DFT results

1. Al1 As1 Ga1 N1(100) surface (space group Pmn2$_1$), 5.2 Å film: r²SCAN+D4 surface ionization energy 5.27 eV
2. La2Ni2O5 (space group C2/c), (011) surface, ending in O over 2 O, from the bulk band edges: r²SCAN+U surface ionization energy 5.07 eV
3. LiClO4 (space group Cmcm), (112) surface: r²SCAN+rVV10 surface ionization energy 8.27 eV
4. Ba1 Pd2 Se4(010) surface (space group P2$_1$/m), outermost layer half a plane of PdSe$_2$, subsurface BaPdSe$_2$, from the bulk band edges: r²SCAN+rVV10 surface ionization energy 5.43 eV
5. cubic CsGeBr3 (space group Pm-3m), (221) surface, ending in half a plane of GeBr2 over CsBr, from the bulk band edges: r²SCAN+rVV10 surface ionization energy 4.22 eV
6. La2MgO4 (space group I4/mmm), (101) surface, ending in O over La, from the bulk band edges: r²SCAN surface ionization energy 4.64 eV
7. Ag1 Al1 S1 Te1(101) surface (space group I2$_1$2$_1$2$_1$), outermost layer Ag, subsurface S, from the bulk band edges: r²SCAN+rVV10 surface ionization energy 5.61 eV
8. Bi1 Ga1 Pd2 Zr2(101) surface (space group I$\bar{4}$2d), outermost layer half a plane of Pd, subsurface ZrBi, Pd and ZrGa, from the bulk band edges: HSE06 surface ionization energy 4.20 eV
9. LiIrF6 (space group R-3), (10-10) surface, 4.5 Å film: HISS (remark: doubtful: this k-mesh is coarse for a metal) surface ionization energy 10.22 eV
10. Ca1 O3 Pd1(130) surface (space group Cmcm): r²SCAN+rVV10 surface ionization energy 4.57 eV
11. Ag3 F8 Fe1(100) surface (space group P1), outermost layer F, subsurface 3 F, from the bulk band edges: r²SCAN surface ionization energy 8.14 eV
12. YAg(CO3)2 (space group C2/c), (001) surface, ending in O over O and CO, from the bulk band edges: r²SCAN surface ionization energy 7.12 eV
13. InPO4·2H2O (space group P21/c), (001) surface, ending in H (out of OH2) over OH (out of OH2), O, O, P, InOH, O2H, O2H, InOH, P, O, O and OH2, from the bulk band edges: HSE06 surface ionization energy 9.03 eV
14. I1 Mg1 O6 Tl1(11$\bar{2}$0) surface (space group P312), 7.8 Å film: HSE06 surface ionization energy 8.43 eV
15. half-Heusler HfPdSn(111) surface, outermost layer Sn, subsurface Pd, from the bulk band edges: HSE06 surface ionization energy 4.30 eV
16. Cu3 O16 P4 Sn1(100) surface (space group Pm), outermost layer 3 O, subsurface O, from the bulk band edges: HSE06 surface ionization energy 8.69 eV